Calculated properties

According to HSE06 hybrid DFT, trigonal LiFeF6 in P312 (remark: another spin order may be lower) has a net magnetic moment of 3.00 μB per formula unit. At the r2SCAN meta-GGA level, cubic LiMn2Ge in Fm-3m shows a net magnetic moment of 0.00 μB per formula unit. According to DFT-LDA, tetragonal TiVIn in I4mm (remark: another spin order may be lower) has a net magnetic moment of 1.00 μB per formula unit. According to r2SCAN meta-GGA, tetragonal Cr5B2 in I4/mcm has a net magnetic moment of 0.00 μB per formula unit. According to r2SCAN meta-GGA, orthorhombic Hf8Pt3B6 in Cmmm has a net magnetic moment of 0.00 μB per formula unit. At the HSEsol level, MgCoTi2O6 in R3 (remark: other calculations of this phase find no net moment) shows a net magnetic moment of 3.0 μB per formula unit. At the GGA-PBE level, LiMnF3 in P6322 (remark: not the ground state) shows a net magnetic moment of 5.0 μB per formula unit. At the r2SCAN meta-GGA level, rhombohedral Zr2Mo3Cr in R-3m shows a net magnetic moment of 0.00 μB per formula unit. At the r2SCAN meta-GGA level, TmS in Fm-3m (remark: 4f moments left out) shows a net magnetic moment of 0.00 μB per formula unit. According to r²SCAN+rVV10, orthorhombic Cs3Fe2Te4F in Imm2 has a net magnetic moment of 0.00 μB per formula unit. At the r2SCAN meta-GGA level, hexagonal VRe3N2 in P-6m2 shows a net magnetic moment of 0.00 μB per formula unit. According to r2SCAN meta-GGA, SrTi2HfO6 in R32 (remark: another spin order may be lower) has a net magnetic moment of 1.93 μB per formula unit. At the r2SCAN meta-GGA level, monoclinic Fe3Co8NiPd in Cm (remark: another spin order may be lower) shows a net magnetic moment of 23.65 μB per formula unit. According to r2SCAN meta-GGA, rhombohedral La9Ce3N13 in R3 has a net magnetic moment of 0.00 μB per formula unit. At the GGA-PBE level, hexagonal Co2RhNiP2 in P-62m (remark: another spin order may be lower) shows a net magnetic moment of 0.85 μB per formula unit. According to r2SCAN meta-GGA, tetragonal Ba2SrH4(CN2) in P4/mbm has a net magnetic moment of 0.00 μB per formula unit. According to r2SCAN meta-GGA, tetragonal Mn4NiIn5 in P4/mmm (remark: another spin order may be lower) has a net magnetic moment of 14.95 μB per formula unit. According to r2SCAN meta-GGA, Fe13Cu2Si4 in Cmmm has a net magnetic moment of 30.13 μB per formula unit. At the r²SCAN+rVV10 level, Sc3RhO6 in Ia-3 shows a net magnetic moment of 0.00 μB per formula unit. At the r²SCAN+rVV10 level, Li3CePa2Te6 in C2/m shows a net magnetic moment of 4.91 μB per formula unit. At the r2SCAN meta-GGA level, hexagonal Mn2NiBe3 in P6_3/mmc shows a net magnetic moment of 0.00 μB per formula unit. According to r²SCAN+U+rVV10, LuWO4 in P2/c has a net magnetic moment of 0.00 μB per formula unit. At the r2SCAN meta-GGA level, Sr4Ni3C5 in C2/m shows a net magnetic moment of 0.00 μB per formula unit. At the r2SCAN meta-GGA level, monoclinic Ba8Fe3N8 in C2/m shows a net magnetic moment of 0.00 μB per formula unit. According to r²SCAN+rVV10, tetragonal BaH2 in P4_2/mnm has a net magnetic moment of 0.00 μB per formula unit. According to r2SCAN meta-GGA, cubic Ca3PI3 in I4_132 has a net magnetic moment of 0.00 μB per formula unit. According to r²SCAN+U, rhombohedral Mn3MoO6 in R-3 has a net magnetic moment of 5.0 μB per formula unit. According to GGA-PBEsol, TiRhCoNi in Pmmm has a net magnetic moment of 1.15 μB per formula unit. At the r2SCAN meta-GGA level, monoclinic Fe2O5 in C2/m (remark: not the ground state) shows a net magnetic moment of 6.06 μB per formula unit. At the r²SCAN+U level, orthorhombic LiMnPO4 in Cmcm shows a net magnetic moment of 0.00 μB per formula unit. At the SCAN level, KNH2 in P21/m shows a net magnetic moment of 0.00 μB per formula unit. At the r²SCAN+rVV10 level, γ-CuBr shows a net magnetic moment of 0.00 μB per formula unit.